Simulation summary

1. C34H26F2N10O4Pd (space group P-1): r²SCAN+rVV10 shifted to the HSE06 gap refractive index at 589 nm at 30° to the c axis 1.71, index of refraction at 589 nm along a principal axis tilted 22° from a 2.01, principal refractive index at 589 nm (43° from b) 4.00
2. TiTeSe4 (space group P2/m): r²SCAN+rVV10 shifted to the HSE06 gap c-axis refractive index at 589 nm 2.54, real part of the refractive index for E ∥ b at 589 nm 2.79, refractive index n_a at 589 nm 3.91
3. SrMg2S3 (space group P-3m1): r²SCAN shifted to the HSE06 gap n_⊥c (λ = 589 nm) 2.29, c-axis refractive index at 589 nm 2.31
4. CaPb3Br8 (space group R-3m): r²SCAN shifted to the HSE06 gap with spin–orbit coupling n_⊥c (λ = 589 nm) 2.31, c-axis refractive index at 589 nm 2.22
5. Ga2MnI8 (space group C2/m): r²SCAN+U+rVV10 shifted to the HSE06 gap real part of the refractive index for E ∥ b at 589 nm 2.15, index of refraction at 589 nm along a principal axis tilted 18° from a 2.24, refractive index at 589 nm at 16° to the c axis 2.28
6. PaCa2Cs3O6 (space group C2/m): r²SCAN shifted to the HSE06 gap refractive index along c* at a wavelength of 589 nm 1.90, refractive index n_a at 589 nm 1.93, real part of the refractive index for E ∥ b at 589 nm 1.93
7. V2OF5 (space group P1): r²SCAN+U shifted to the HSE06 gap index of refraction at 589 nm along a principal axis tilted 40° from a 1.69, principal refractive index at 589 nm (47° from b) 1.93, index of refraction at 589 nm along a principal axis tilted 50° from a 2.16
8. Na4Sc3NpSe8 (space group R-3m): r²SCAN shifted to the HSE06 gap n_⊥c (λ = 589 nm) 2.93, c-axis refractive index at 589 nm 2.45
9. Rb3Cs2IO6 (space group C2/m): r²SCAN shifted to the HSE06 gap n(589 nm) nearly ⊥ bc 1.75, real part of the refractive index for E ∥ b at 589 nm 1.77, refractive index at 589 nm at 6° to the c axis 1.78
10. AlCdRbF6 (space group Imma): r²SCAN shifted to the HSE06 gap refractive index n_a at 589 nm 1.44, real part of the refractive index for E ∥ b at 589 nm 1.44, c-axis refractive index at 589 nm 1.43
11. IrCrI6 (space group C2): r²SCAN+U+rVV10 shifted to the HSE06 gap refractive index at 589 nm at 29° to the c axis 2.69, real part of the refractive index for E ∥ b at 589 nm 3.20, index of refraction at 589 nm along a principal axis tilted 11° from a 3.26
12. C4H12N2NiO6S2 (space group P21/c): r²SCAN+rVV10 shifted to the HSE06 gap real part of the refractive index for E ∥ b at 589 nm 1.60, n(589 nm) nearly ⊥ bc 1.61, refractive index at 589 nm at 5° to the c axis 1.62
13. C15H18N2O5 (space group P-1): r²SCAN+rVV10 shifted to the HSE06 gap refractive index n_a at 589 nm 1.56, principal refractive index at 589 nm (58° from b) 1.89, refractive index at 589 nm at 32° to the c axis 2.39
14. CsKTiS3 (space group C2/c): r²SCAN+rVV10 shifted to the HSE06 gap n(589 nm) nearly ⊥ bc 2.21, real part of the refractive index for E ∥ b at 589 nm 2.46, refractive index at 589 nm at 3° to the c axis 2.68
15. Ba2Sb2O7 (space group Imma): r²SCAN shifted to the HSE06 gap refractive index n_a at 589 nm 1.97, real part of the refractive index for E ∥ b at 589 nm 1.96, c-axis refractive index at 589 nm 1.98
16. K2GeAs2 (space group Ibam): r²SCAN+rVV10 shifted to the HSE06 gap refractive index n_a at 589 nm 2.80, real part of the refractive index for E ∥ b at 589 nm 2.87, c-axis refractive index at 589 nm 3.27
17. MoGa2MnO8 (space group Cmmm): r²SCAN+U shifted to the HSE06 gap refractive index n_a at 589 nm 2.78, real part of the refractive index for E ∥ b at 589 nm 2.45, c-axis refractive index at 589 nm 2.81
18. ScBi2YO6 (space group R3): r²SCAN shifted to the HSE06 gap n_⊥c (λ = 589 nm) 2.33, c-axis refractive index at 589 nm 2.28
19. AmRb3O4 (space group P2/c): r²SCAN shifted to the HSE06 gap n(589 nm) nearly ⊥ bc 1.94, real part of the refractive index for E ∥ b at 589 nm 2.25, refractive index at 589 nm at 3° to the c axis 2.96
20. Ti8O13 (space group R-3): r²SCAN+U shifted to the HSE06 gap n_⊥c (λ = 589 nm) 2.81, c-axis refractive index at 589 nm 3.02
21. MoTlRbO4 (space group P21/m): r²SCAN shifted to the HSE06 gap n(589 nm) nearly ⊥ bc 1.99, real part of the refractive index for E ∥ b at 589 nm 2.00, refractive index at 589 nm at 9° to the c axis 2.03
22. Na2CsBS3 (space group Pmmn): r²SCAN+rVV10 shifted to the HSE06 gap refractive index n_a at 589 nm 2.03, real part of the refractive index for E ∥ b at 589 nm 1.83, c-axis refractive index at 589 nm 2.05
23. C20H10O4 (space group P-1): r²SCAN+rVV10 shifted to the HSE06 gap principal refractive index at 589 nm (32° from b) 1.96, refractive index at 589 nm at 27° to the c axis 1.98, index of refraction at 589 nm along a principal axis tilted 32° from a 2.28
24. Ca2TiO(PO4)2 (space group Cc): r²SCAN shifted to the HSE06 gap refractive index at 589 nm at 26° to the c axis 1.83, real part of the refractive index for E ∥ b at 589 nm 1.83, index of refraction at 589 nm along a principal axis tilted 56° from a 1.92